Computed values

| compound | space group | system | method | result |
|---|---|---|---|---|
| monoclinic TiCu$_2$Te$_3$ | C2/m | Al substituting for Ti (AlTi), under the most favorable growth conditions for the defect | r2SCAN with HSE06 band edges | E$_{form}$ at the VBM (q = 0) 0.72 eV; E$_{form}$ at the VBM (q = -1) 0.73 eV |
| beta-K2SO4-type Cs2SeO4 | Pnma | - | HSE06 | calculated smallest direct gap 6.21 eV; calculated E$_g$ (with SOC) 6.19 eV |
| rhombohedral ZrNiF$_6$ | R$\bar{3}$ | neutral missing Ni atom (VNi), 32-atom host supercell | MN15 | calculated occupied-unoccupied gap 0.000 eV |
| (12$\bar{3}$2)-oriented rhombohedral Nb$_7$Zr surface | R$\bar{3}$m | - | r2SCAN | work function 3.71 eV |